crystal; space group; method; result
Sc3As; Cmcm, No. 63; r²SCAN; cell volume V (16 atoms) 336.3 Å³
SnTa5; Cmmm, No. 65; r²SCAN+SOC; cell volume V (Z = 2) 221.1 Å³
Sn2Zn; C2/m, No. 12; PBEsol; cell volume V (Z = 2) 137.3 Å³
AgSbTeO6; Imma, No. 74; r²SCAN; "cell volume V 527.8 Å³; number of formula units Z 4; volume per atom 14.66 Å³"
WMoSi4; Cmmm, No. 65; r²SCAN; "cell volume V 160.7 Å³; number of formula units Z 2; volume per atom 13.39 Å³"
HgAg2SiTeSe3; Cm, No. 8; r²SCAN+rVV10; cell volume V (Z = 2) 422.2 Å³
ordered Ga0.5In0.5Sb; Cm, No. 8; PBEsol; "cell volume V 198.7 Å³; number of atoms in the cell 8"
SbSe4I; C2/m, No. 12; vdW-DF-cx; "cell volume V 338.5 Å³; number of atoms in the cell 12"
In2Sc2YN5; R-3m, No. 166; PBEsol; "cell volume V (hexagonal axes) 369.0 Å³; number of atoms in the cell 30"
CuSiO3 (copper metasilicate); Pmma, No. 51; r²SCAN+D4; "cell volume V 112.8 Å³; number of atoms in the cell 10"
K3Sc3PoSe5; Cm; r²SCAN; "cell volume V 660.7 Å³; number of formula units Z 2; volume per atom 27.53 Å³"
Bi2S3 (bismuth(III) sulfide); P21/m, No. 11; PBEsol; cell volume V (Z = 2) 281.7 Å³
Ba2GeO3; P21/c, No. 14; r²SCAN; "cell volume V 476.4 Å³; number of formula units Z 4"
Li2TiO3 (lithium metatitanate); C2/m, No. 12; r²SCAN+U; "cell volume V 211.9 Å³; number of atoms in the cell 24"
Mo2VTiN4; P-6m2, No. 187; PBEsol; "cell volume V (16 atoms) 150.5 Å³; volume per atom 9.408 Å³"
Nb2SrBa3O9; P-3m1, No. 164; r²SCAN; "cell volume V (15 atoms) 234.9 Å³; volume per atom 15.66 Å³"
NbWTi2O8; Pm; vdW-DF; "cell volume V (12 atoms) 138.6 Å³; volume per atom 11.55 Å³"
Ti8Li5O16; P1, No. 1; r²SCAN; cell volume V (29 atoms) 279.6 Å³
Cd4Te2SeS; I-42m; r²SCAN+rVV10; cell volume V (16 atoms) 487.2 Å³
RuMoW; P4/nmm, No. 129; PBEsol; cell volume V (Z = 2) 90.50 Å³
ZrSi5N8; R-3m; GFN1-xTB (tight binding); "cell volume V (hexagonal axes) 398.3 Å³; number of atoms in the cell 42; volume per atom 9.485 Å³"
TiZr2Hf3N6; P2/m, No. 10; PET-OMat-S (machine-learned potential); cell volume V (Z = 1) 138.5 Å³
Cu16Ga15WSe24S8; P1; r²SCAN; "cell volume V 1344 Å³; number of formula units Z 1"
Ni3CoFe; P4/mmm, No. 123; r²SCAN; cell volume V (Z = 4) 216.2 Å³